Calculated properties

We ran PBE on Ag2BaTe2 (space group Pnma) and found that its net magnetic moment is 0.00 μB/formula unit. We ran HSE06 on monoclinic Ag2MnO2 (space group C2/m, No. 12) and found that its total magnetic moment per formula unit is 0.16 μB. When tetragonal MgMnTe2 (space group P-4m2, No. 115) is calculated with PBEsol (remark: not the ground state), the total spin moment is 5.0 μB per formula unit. When Ag2GaAlTe4 (space group I-4) is calculated with r2SCAN+rVV10, the total spin moment per formula unit is 0.00 μB. When TiVO4 (space group Pmn21) is calculated with r2SCAN, the total magnetization is 1.00 μB per formula unit. We ran r2SCAN on hexagonal W6C5 (space group P63/mcm, No. 193) and found that its total spin moment is 0.00 μB/formula unit. When tetragonal ZrAsS (space group P4/nmm, No. 129) is calculated with r2SCAN, the magnetic moment per formula unit is 0.00 μB. We ran r2SCAN on monoclinic Pb3HfO8 (space group P2, No. 3) and found that its magnetic moment is 0.00 μB/formula unit. We ran r2SCAN+rVV10 on KCuCl3 (space group Cmcm) and found that its net moment per formula unit is 0.00 μB. When La2AsO4(N3) (space group C2/m) is calculated with r2SCAN+rVV10, the magnetic moment per formula unit is 0.00 μB. When WMoN4 (space group Pmma) is calculated with r2SCAN, the net magnetic moment is 0.00 μB per formula unit. We ran vdW-DF3-opt2 on hexagonal LiMoN2H3 (space group P-6m2, No. 187) and found that its magnetic moment is 0.00 μB/formula unit. We ran PBE on Ca3Sb (space group P63/mmc) and found that its net magnetic moment is 0.00 μB/formula unit. When hexagonal Sr2AgAuGe2 (space group P-6m2, No. 187) is calculated with r2SCAN, the net moment is 0.55 μB/formula unit. When tetragonal NaSbN2 (space group I-42d, No. 122) is calculated with r2SCAN, the net moment per formula unit is 0.00 μB. We ran r2SCAN on monoclinic GeAs2O7 (space group P21/c, No. 14) and found that its net magnetic moment is 0.00 μB/formula unit. We ran r2SCAN on monoclinic Fe2Pt2PdNi (space group Cm, No. 8) (remark: another spin order may be lower) and found that its total spin moment is 8.70 μB/formula unit. We ran r2SCAN on IrCo2Ni (space group P4/mmm) (remark: another spin order may be lower) and found that its net moment per formula unit is 5.52 μB. We ran r2SCAN on monoclinic SrZnMoF7 (space group P21/c, No. 14) (remark: the magnetic order is undecided) and found that its total magnetization is 0.00 μB per formula unit. We ran HISS on Mn5Ga2Al (space group I4/mmm) (remark: not the ground state) and found that its net magnetic moment is 17.31 μB per formula unit. When ZrTiTe4 (space group P2/m) is calculated with r2SCAN, the total spin moment per formula unit is 0.00 μB. We ran r2SCAN+U on orthorhombic Ba2MnSiO6 (space group Pmc21, No. 26) and found that its total magnetic moment is 0.00 μB/formula unit. When gamma′-AlCo3 is calculated with PBEsol, the net moment is 3.77 μB/formula unit. We ran r2SCAN on tetragonal CeCoSi (space group P4/nmm, No. 129) and found that its total spin moment is 1.26 μB/formula unit. When monoclinic KInSnS4 (space group P21/m, No. 11) is calculated with r2SCAN+rVV10, the total spin moment is 0.00 μB per formula unit. We ran r2SCAN on Cs2Na(CO3)2 (space group R-3m) and found that its net moment is 1.00 μB/formula unit. We ran r2SCAN on alpha-manganous sulfide (space group Fm-3m, No. 225) and found that its total spin moment is 0.00 μB per formula unit. We ran r2SCAN on orthorhombic Na3NO4 (trisodium orthonitrate) (space group Pmn21, No. 31) and found that its total magnetization is 0.00 μB per formula unit. We ran HSE06 on orthorhombic Li3AuSe2 (space group Ibam, No. 72) and found that its magnetic moment is 0.00 μB/formula unit. We ran PBEsol on monoclinic Ba3Zn2Ga (space group C2/c, No. 15) and found that its net magnetic moment is 0.00 μB/formula unit. We ran PBE on Pb3WO6 (space group P21) and found that its net moment is 0.00 μB/formula unit. When tetragonal LiSrB2 (space group I4/mmm, No. 139) is calculated with r2SCAN+rVV10, the total magnetic moment is 0.00 μB per formula unit.